DFT results

DFT-PBEsol gives hexagonal Nb2GaN in P63/mmc, #194 a unit cell volume (8 atoms) of 111.5 Å³ and a volume per atom of 13.94 Å³.
PET-MAD-S 1.6 (machine-learned potential) gives B3NPAs in P3m1 a unit cell volume (Z = 1) of 62.73 Å³.